Formula & Space group & System & Method & Remark & Result \\
\hline
trigonal Br6CsMnTm & P312 & - & r2SCAN+U+rVV10 & 4f levels left out & computed band gap 4.22 eV \\
tetragonal ordered Hg0.25Cd0.75Te & P-4m2 & hole carriers & r2SCAN + SOC & The undoped crystal's own electrons and holes change the coefficient by 10 μV/K or more up to 10¹⁸ per cm³ at 600 K and up to 10¹⁹ at 900 K, and the second set's often at heavier doping and lower temperature too. Those values, of which some even have their sign reversed, hang on the gap, and on giving electrons and holes the same relaxation time. r2SCAN usually makes a gap too narrow. HSE06 gives these bands a gap of 0.84 eV & thermopower at room temperature for a doping level of 1e+18 cm⁻³ 458 μV/K; thermopower at room temperature for a doping level of 1e+19 cm⁻³ 264 μV/K; thermopower at room temperature for a doping level of 1e+20 cm⁻³ 101 μV/K; thermopower at room temperature for a doping level of 1e+21 cm⁻³ 35 μV/K \\
tetragonal Cr2LuO8Y & I-4m2 & m/n superlattice, m = 1, n = 1 & vdW-DF-cx & - & net spin moment 0.16 μB/atom \\
rhombohedral As2Ga3InSb2 & R3m & - & PET-OMat-S (machine-learned potential) & - & frequency of the lowest Γ-point optical mode (negative values denote imaginary frequencies) 22.55 cm-1 \\
hexagonal MoSe6W2 & P-6m2 & V_Mo defect, growth conditions giving the lowest defect formation energy & r2SCAN+rVV10 with HSE06 band edges & - & formation energy (EF = Eg/2) 3.29 eV \\
orthorhombic magnesium metasilicate perovskite & - & V_Mg defect & r2SCAN with HSE06 band edges & further charges may be stable & ZPL energy for electron capture by the -1 charge state 5.80 eV; reorganization energy for electron capture by the q = -1 defect 1.53 eV; average vibrational quantum for electron capture by a centre of charge -1 83 meV; lower bound on the Huang–Rhys factor S for electron capture in charge state -1 18.4; classical barrier height Eb for radiationless electron capture at defect charge -1 2.96 eV; vertical emission energy for radiative electron capture by the -1 state 4.26 eV \\
LaAsP4 & P21/m & - & HSE06 + SOC & - & electrical conductivity per relaxation time σ/τ of the undoped material at room temperature 7.8e-06 ×10¹⁸ per Ω m s; electrical conductivity per relaxation time σ/τ of the undoped material at 600 K 0.012 ×10¹⁸ per Ω m s; electrical conductivity per relaxation time σ/τ of the undoped material at 900 K 0.17 ×10¹⁸ per Ω m s \\
tetragonal CuIr2Rh & I-4m2 & - & SevenNet-0 (machine-learned potential) & - & frequency of the lowest Γ-point optical mode (negative values denote imaginary frequencies) 112.6 cm-1 \\
ZnAlOx glass (Zn:Al = 66:34) & - & - & r2SCAN+rVV10 & a learned potential made the glass; this method failed its lab check; its conductivities tend to be low & κAF(300 K) 0.782 W/m·K; α(300 K) 0.305 mm²/s \\
AlInP2(001) (P-4m2) [zincblende (100)] with a CdSnP2(100) (I-42d) overlayer, lattice match 4 & - & - & r2SCAN+rVV10 with HSE06 band edges & not checked against measurements & valence band offset Ev(film) − Ev(substrate) 0.28 eV; conduction band offset Ec(film) − Ec(substrate) -0.71 eV \\
monoclinic Cd2Mg2STe3 & Cm & (001) biaxial strain, ε = -2.4% & DFT (PBEsol) & - & frequency of the lowest Γ-point optical mode (negative values denote imaginary frequencies) 28.06 cm-1 \\
monoclinic Cu2MgO8P2 & C2 & - & r2SCAN+U & - & electric field gradient Vzz at Mg -2.71 ×10²¹ V/m²; asymmetry parameter of the electric field gradient at Mg 0.23; Mg quadrupolar coupling magnitude 13.0 MHz; highest zero-field quadrupole resonance frequency of the Mg nuclei 3.87 MHz \\
orthorhombic Ca3O7Sn2 & Cmc21 & - & DFT (r2SCAN) & signs depend on the cell's orientation & piezoelectric matrix element e15 (stress-charge form) -0.08 C m⁻²; piezoelectric matrix element e24 (stress-charge form) 0.06 C m⁻²; piezoelectric matrix element e31 (stress-charge form) -0.25 C m⁻²; piezoelectric matrix element e32 (stress-charge form) -0.17 C m⁻²; piezoelectric matrix element e33 (stress-charge form) 0.42 C m⁻² \\
tetragonal As2PRbZn4 & P4/mmm & - & DFT (r2SCAN) & - & E_hull 0.0 meV/atom; cohesive energy Ec 2.37 eV per atom; density ρ 5.05 g/cm³ \\
Si(110) (Fd-3m) with a Li3As(0001) (P63/mmc) overlayer, lattice match 2 & - & - & r2SCAN+rVV10 with HSE06 band edges & - & valence band offset Ev(film) − Ev(substrate) -0.231 eV; conduction band offset Ec(film) − Ec(substrate) -0.265 eV \\
orthorhombic Ba2Sb2Zn & Ibam & Al_Zn defect & r2SCAN+rVV10 with HSE06 band edges & - & trap level Et − Ev (+/0) 0.77 eV; donor ionization energy (+/0) 0.03 eV \\
monoclinic Ce2Cs2S6Ti & C2/m & - & r2SCAN+rVV10 & - & average volume per atom 30.5 Å³/atom \\
tetragonal AuPd & I41/amd & - & DFT (r2SCAN) & - & formation energy -0.11 eV per atom \\
cubic Ba2LuO6P & Fm-3m & - & DFT (r2SCAN) & - & computed band gap 5.25 eV \\
tetragonal GeSeTh & I4/mmm & hole carriers & r2SCAN + SOC & The undoped crystal's own electrons and holes change the coefficient by 10 μV/K or more up to 10²¹ per cm³ at 300 K, up to 10²¹ at 600 K and up to 10²¹ at 900 K, and the second set's often at heavier doping and lower temperature too. Those values hang on the overlap, and on giving electrons and holes the same relaxation time. r2SCAN can close a real gap & thermopower at room temperature for a doping level of 1e+18 cm⁻³ 46 μV/K; thermopower at room temperature for a doping level of 1e+19 cm⁻³ 46 μV/K; thermopower at room temperature for a doping level of 1e+20 cm⁻³ 44 μV/K \\
Mg2CoSn & P63/mmc & - & DFT (r2SCAN) & - & closest Co–Sn contact distance 2.55 angstrom; closest Mg–Co contact distance 2.82 angstrom \\
Ag2O3 & Fdd2 & at 600 K & DFT (r2SCAN) & - & median vg (heat carriers, lowest-κ direction) 1.5 km/s; median τph (heat carriers, lowest-κ direction) 14 ps \\
orthorhombic C7H9N & Fdd2 & - & r2SCAN + SOC & - & magnitude of the valence-band spin splitting 0.00 meV; spin-splitting energy ΔE (CB) 0.00 meV \\
monoclinic RbSe8Y5 & C2/m & - & r2SCAN + SOC & - & spin-orbit splitting energy Δ0 of the valence band 0.37 eV; magnitude of the valence-band spin splitting 0.00 meV; valence-band spin-splitting strength αv 0.00 eV Å; spin-splitting energy ΔE (CB) 0.00 meV; coefficient α of the linear-in-k spin splitting in the conduction band 0.00 eV Å \\